DFT results

Compound; Space group; System; Method; Remark; Seebeck coefficient at 300 K (doping 1e+18 per cm³) [μV/K]; Seebeck coefficient at 300 K (doping 1e+19 per cm³) [μV/K]; Seebeck coefficient at 300 K (doping 1e+20 per cm³) [μV/K]; Seebeck coefficient at 300 K (doping 1e+21 per cm³) [μV/K]
Pt3In7; Im-3m; electrons; HSE06+SOC; -; 1; 1; 0; 2
CdAlAsSe; R3m; holes; r²SCAN+SOC; -; 413; 233; 119; 46
BeZnGe2As4; I-4; electrons; r²SCAN+SOC; The undoped crystal's own electrons and holes change the coefficient by 10 μV/K or more up to 10¹⁸ per cm³ at 900 K, and the second set's often at heavier doping and lower temperature too. Those values hang on the gap, and on giving electrons and holes the same relaxation time. r2SCAN usually makes a gap too narrow. HSE06 gives these bands a gap of 1.20 eV; -369; -186; -82; -50
Cu2SiSe3; Cmc21; holes; HSE06+SOC; -; 550; 355; 181; 60
Ba6SnNb4O18; R-3m; holes; HSE06+SOC; -; 728; 530; 335; 152
AgAlSe2; P42/m; electrons; HSE06+SOC; -; -439; -244; -79; -52
CaZrTeO6; P-31c; electrons; r²SCAN+SOC; -; -559; -364; -188; -44
Ba2BiSbO6; R-3; holes; r²SCAN+SOC; -; 635; 437; 244; 74